First-principles data

InPbIO6 in P312
functional: LDA
unit cell volume (Z = 1): 130.4 Å³

UBr2Cl2 in #12
functional: r2SCAN+rVV10
unit cell volume: 631.6 Å³
number of formula units Z: 4

TiCuSiP in #129
functional: GAM
volume of the unit cell (8 atoms): 98.01 Å³
volume per atom: 12.25 Å³

Ba4PdAu in #15
functional: r2SCAN+rVV10
unit cell volume: 1104 Å³
number of atoms in the cell: 24
volume per atom: 46.02 Å³

Zr4Ti2MoBi in #38
functional: HSE12s
volume of the unit cell (16 atoms): 331.4 Å³

Co3Pt in #139
functional: LDA
cell volume V: 90.82 Å³
number of formula units Z: 2

CsLiBaI4 in #11
functional: r2SCAN+rVV10
unit cell volume (Z = 2): 599.8 Å³
volume per atom: 42.84 Å³

cesium strontium bromide in #62
functional: GGA-PBEsol
unit cell volume: 747.9 Å³
number of formula units Z: 4
volume per atom: 37.40 Å³

MoGeSi in #107
functional: GGA-PBE
cell volume: 86.83 Å³
number of formula units Z: 2

pseudo-hollandite TlCr5S8
functional: r²SCAN
unit cell volume (Z = 2): 519.1 Å³

KAgZnO2 in #12
functional: r²SCAN
unit-cell volume: 310.6 Å³
number of atoms in the cell: 20
volume per atom: 15.53 Å³

Ga2S2Se in #164
functional: r2SCAN+D3(BJ)-ATM
cell volume V (5 atoms): 113.2 Å³
volume per atom: 22.63 Å³

MAX-phase Hf2AlC
functional: HSE03
unit cell volume (Z = 2): 133.1 Å³

NiCu3 in #47
functional: MS-B86bl
cell volume: 44.53 Å³
number of formula units Z: 1
volume per atom: 11.13 Å³

Sr2SnZrS2O4 in I4/m
functional: LDA
unit cell volume (20 atoms): 326.1 Å³
volume per atom: 16.30 Å³

KNa11Rh6F36 in #150
functional: r²SCAN
volume of the unit cell: 731.2 Å³
number of atoms in the cell: 54